crystal; symmetry; theory; volume of the conventional unit cell (16 atoms) [Å³]; volume per atom [Å³]
LuYOsCu; F-43m; PBE; 315.0; 19.69